Simulation summary

compound, space group, case, functional, cleavage energy E_cl [J m-2]
SiSSe, P3m1, "sheet, 2 layers", CHGNet 0.3.0+D3(BJ) (machine-learned potential), 0.40
ordered Mo0.5W0.5S2, C2/m, "nanosheet, 2-layer-thick film", PBE+D3(BJ), 0.56